{"compound": "NbTi", "space_group": "Cmmm", "system": "V_Nb (q = 0), 32 atoms per supercell", "method": "r2SCAN", "density of states within about 0.4 eV of the Fermi level [states/eV per atom]": 1.502}
{"compound": "4H-SiC, doped with 10^19.95 cm⁻³ Al, grown at 2200 °C with anion share 1", "method": "VASP (PBEsol with hybrid band edges)", "log10 of the holes per cm³": 17.56, "acceptor level [eV]": 0.354, "supersaturation [eV]": -0.329}
{"compound": "WMoSe2Te2", "space_group": "Pmn21", "system": "sheet, 1 layer", "method": "PBE+D3(BJ)", "energy of formation [eV per atom]": -0.20}
{"compound": "CoO2H", "space_group": "Pmn21", "system": "spin-unpolarized", "method": "r²SCAN+rVV10", "energy of formation [eV per atom]": -1.29}
{"compound": "Mg3W2TeO12", "space_group": "P2/c", "method": "r2SCAN", "density [g/cm³]": 6.39, "energy above competing phases [meV/atom]": -8, "cohesive energy [eV/atom]": 5.56}
{"compound": "NaN2H5", "space_group": "Cm", "method": "r2SCAN", "net moment [μB per atom]": 0.00}
{"compound": "TaP", "space_group": "I41md", "method": "PBEsol", "volume [Å³ per atom]": 15.5}
{"compound": "ZnH2O2", "system": "free-standing 2D crystal", "method": "MS2", "remark": "doubtful", "hole mass (harmonic mean over directions) [m_e]": 1.274}
{"compound": "Ta2Nb", "space_group": "P-3m1", "method": "PBEsol", "bulk modulus [GPa]": 199}
{"compound": "half-Heusler BiCoZr", "method": "LDA", "calculated smallest direct gap [eV]": 1.730}
{"compound": "HgV2O6", "space_group": "C2/m", "method": "r2SCAN", "density [g/cm³]": 5.53, "energy above competing phases [meV/atom]": -18, "cohesive energy [eV/atom]": 5.04}
{"compound": "TiClF3", "space_group": "P63/m", "method": "r²SCAN+rVV10", "shear modulus [GPa]": 19, "Young's modulus [GPa]": 45}